Computed values

With LDA, we obtain for chalcopyrite silver gallium diselenide a bulk modulus B of 68 GPa. Measurements on it find a bulk modulus of 54.8 GPa (chalcopyrite). With r2SCAN+SOC, we obtain for CB electrons in Li2GeF6 (lithium hexafluorogermanate) (space group P42/mnm, tetragonal) a Seebeck coefficient (1e+18 cm⁻³ doping, 900 K) of -615 μV/K, a Seebeck coefficient (1e+19 cm⁻³ doping, 900 K) of -417 μV/K, a Seebeck coefficient (1e+20 cm⁻³ doping, 900 K) of -226 μV/K and a Seebeck coefficient (1e+21 cm⁻³ doping, 900 K) of -72 μV/K.